DFT results

r²SCAN gives AgAu2Zn5 (I4/mmm, tetragonal) an interband part of Im ε(ω) at a photon energy of 3 eV of 12 and an interband part of Im ε(ω) at a photon energy of 5 eV of 3.1.
r²SCAN predicts that HfIr7 (Fm-3m, cubic) has an interband part of Im ε(ω) at a photon energy of 3 eV of 19 and an interband part of Im ε(ω) at a photon energy of 5 eV of 9.1.
r²SCAN gives Ca3Cu7Ag2 (R-3m, rhombohedral) an interband part of Im ε(ω) at a photon energy of 0.5 eV of 125, an interband part of Im ε(ω) at a photon energy of 0.75 eV of 70, an interband part of Im ε(ω) at a photon energy of 1 eV of 33, an interband part of Im ε(ω) at a photon energy of 1.25 eV of 21, an interband part of Im ε(ω) at a photon energy of 1.5 eV of 12 and an interband part of Im ε(ω) at a photon energy of 2 eV of 6.3.
r²SCAN predicts that Y3Mg2RuIr2Zn (Amm2, orthorhombic) has an interband part of Im ε(ω) at a photon energy of 3 eV of 14 and an interband part of Im ε(ω) at a photon energy of 5 eV of 6.1.
r2SCAN+U predicts that BaLa2Mn2O7 (I4/mmm, tetragonal) has an interband part of Im ε(ω) at a photon energy of 0.5 eV of 3.3, an interband part of Im ε(ω) at a photon energy of 0.75 eV of 4.2, an interband part of Im ε(ω) at a photon energy of 1 eV of 2.4, an interband part of Im ε(ω) at a photon energy of 1.25 eV of 6.4, an interband part of Im ε(ω) at a photon energy of 1.5 eV of 5.7 and an interband part of Im ε(ω) at a photon energy of 2 eV of 1.9.
r²SCAN predicts that MgPtZn3 (Cmcm) has an interband part of Im ε(ω) at a photon energy of 0.5 eV of 72, an interband part of Im ε(ω) at a photon energy of 0.75 eV of 64, an interband part of Im ε(ω) at a photon energy of 1 eV of 51, an interband part of Im ε(ω) at a photon energy of 1.25 eV of 38, an interband part of Im ε(ω) at a photon energy of 1.5 eV of 24 and an interband part of Im ε(ω) at a photon energy of 2 eV of 17.
r²SCAN predicts that Mo2Rh5Pt (Amm2, orthorhombic) has an interband part of Im ε(ω) at a photon energy of 0.5 eV of 88, an interband part of Im ε(ω) at a photon energy of 0.75 eV of 62, an interband part of Im ε(ω) at a photon energy of 1 eV of 51, an interband part of Im ε(ω) at a photon energy of 1.25 eV of 48, an interband part of Im ε(ω) at a photon energy of 1.5 eV of 50 and an interband part of Im ε(ω) at a photon energy of 2 eV of 53.
r2SCAN+rVV10 gives SbAs2 (C2/m, monoclinic) an interband part of Im ε(ω) at a photon energy of 3 eV of 27 and an interband part of Im ε(ω) at a photon energy of 5 eV of 7.6.
r²SCAN gives NdPdSn (P-62m, hexagonal) an interband part of Im ε(ω) at a photon energy of 3 eV of 19 and an interband part of Im ε(ω) at a photon energy of 5 eV of 7.5.
r²SCAN predicts that SrPd2Al2 (P4/nmm, tetragonal) has an interband part of Im ε(ω) at a photon energy of 3 eV of 4.1 and an interband part of Im ε(ω) at a photon energy of 5 eV of 4.1.
r²SCAN gives CaLa5Ga6 (Cmmm) an interband part of Im ε(ω) at a photon energy of 0.5 eV of 24, an interband part of Im ε(ω) at a photon energy of 0.75 eV of 24, an interband part of Im ε(ω) at a photon energy of 1 eV of 35, an interband part of Im ε(ω) at a photon energy of 1.25 eV of 40, an interband part of Im ε(ω) at a photon energy of 1.5 eV of 36 and an interband part of Im ε(ω) at a photon energy of 2 eV of 29.
r²SCAN predicts that YCu9Ag2 (R-3m) has an interband part of Im ε(ω) at a photon energy of 0.5 eV of 132, an interband part of Im ε(ω) at a photon energy of 0.75 eV of 73, an interband part of Im ε(ω) at a photon energy of 1 eV of 44, an interband part of Im ε(ω) at a photon energy of 1.25 eV of 28, an interband part of Im ε(ω) at a photon energy of 1.5 eV of 21 and an interband part of Im ε(ω) at a photon energy of 2 eV of 12.
r²SCAN gives PrAuGe (P63mc, hexagonal) an interband part of Im ε(ω) at a photon energy of 3 eV of 10 and an interband part of Im ε(ω) at a photon energy of 5 eV of 12.
r²SCAN predicts that Ba2Cu4SnSb3 (P-4m2) has an interband part of Im ε(ω) at a photon energy of 0.5 eV of 100, an interband part of Im ε(ω) at a photon energy of 0.75 eV of 31, an interband part of Im ε(ω) at a photon energy of 1 eV of 16, an interband part of Im ε(ω) at a photon energy of 1.25 eV of 8.2, an interband part of Im ε(ω) at a photon energy of 1.5 eV of 7.0 and an interband part of Im ε(ω) at a photon energy of 2 eV of 8.2.
r²SCAN predicts that Ti2AgAl3 (R-3m) has an interband part of Im ε(ω) at a photon energy of 0.5 eV of 66, an interband part of Im ε(ω) at a photon energy of 0.75 eV of 42, an interband part of Im ε(ω) at a photon energy of 1 eV of 32, an interband part of Im ε(ω) at a photon energy of 1.25 eV of 27, an interband part of Im ε(ω) at a photon energy of 1.5 eV of 24 and an interband part of Im ε(ω) at a photon energy of 2 eV of 18.
r²SCAN gives Y4Pd15Bi (P4/mmm, tetragonal) an interband part of Im ε(ω) at a photon energy of 3 eV of 20 and an interband part of Im ε(ω) at a photon energy of 5 eV of 9.5.
r2SCAN+rVV10 gives Cs3CaIn2Br9 (P-3m1, trigonal) an interband part of Im ε(ω) at a photon energy of 0.5 eV of 11, an interband part of Im ε(ω) at a photon energy of 0.75 eV of 8.4, an interband part of Im ε(ω) at a photon energy of 1 eV of 3.8, an interband part of Im ε(ω) at a photon energy of 1.25 eV of 1.6, an interband part of Im ε(ω) at a photon energy of 1.5 eV of 1.1 and an interband part of Im ε(ω) at a photon energy of 2 eV of 0.85.
r²SCAN predicts that ZrCu4Si2 (P42/mnm, tetragonal) has an interband part of Im ε(ω) at a photon energy of 3 eV of 14 and an interband part of Im ε(ω) at a photon energy of 5 eV of 9.5.
r²SCAN predicts that Sc2MgGa (Fm-3m, cubic) has an interband part of Im ε(ω) at a photon energy of 0.5 eV of 0.38, an interband part of Im ε(ω) at a photon energy of 0.75 eV of 31, an interband part of Im ε(ω) at a photon energy of 1 eV of 21, an interband part of Im ε(ω) at a photon energy of 1.25 eV of 36, an interband part of Im ε(ω) at a photon energy of 1.5 eV of 31 and an interband part of Im ε(ω) at a photon energy of 2 eV of 19.
r²SCAN predicts that Mn5C2 (C2/c, monoclinic) has an interband part of Im ε(ω) at a photon energy of 0.5 eV of 50, an interband part of Im ε(ω) at a photon energy of 0.75 eV of 45, an interband part of Im ε(ω) at a photon energy of 1 eV of 39, an interband part of Im ε(ω) at a photon energy of 1.25 eV of 34, an interband part of Im ε(ω) at a photon energy of 1.5 eV of 29 and an interband part of Im ε(ω) at a photon energy of 2 eV of 22.
r²SCAN predicts that Mo2Fe3Ni (P63/mmc, hexagonal) has an interband part of Im ε(ω) at a photon energy of 0.5 eV of 111, an interband part of Im ε(ω) at a photon energy of 0.75 eV of 92, an interband part of Im ε(ω) at a photon energy of 1 eV of 58, an interband part of Im ε(ω) at a photon energy of 1.25 eV of 51, an interband part of Im ε(ω) at a photon energy of 1.5 eV of 44 and an interband part of Im ε(ω) at a photon energy of 2 eV of 33.
r²SCAN predicts that Zr2Ni3 (Cmce) has an interband part of Im ε(ω) at a photon energy of 3 eV of 13 and an interband part of Im ε(ω) at a photon energy of 5 eV of 8.1.
r2SCAN+rVV10 predicts that Y8Ge3AsTe4 (R-3m, rhombohedral) has an interband part of Im ε(ω) at a photon energy of 0.5 eV of 0.58, an interband part of Im ε(ω) at a photon energy of 0.75 eV of 0.59, an interband part of Im ε(ω) at a photon energy of 1 eV of 2.5, an interband part of Im ε(ω) at a photon energy of 1.25 eV of 7.1, an interband part of Im ε(ω) at a photon energy of 1.5 eV of 12 and an interband part of Im ε(ω) at a photon energy of 2 eV of 11.
r²SCAN gives MgGa2Al (P4/mmm, tetragonal) an interband part of Im ε(ω) at a photon energy of 3 eV of 8.0 and an interband part of Im ε(ω) at a photon energy of 5 eV of 1.7.